- lutetium oxide bromide, nanosheet, parallel-stacked bilayer, Br on top of Lu: vdW-DF-C09 binding energy per unit area between the two layers 0.293 J m⁻²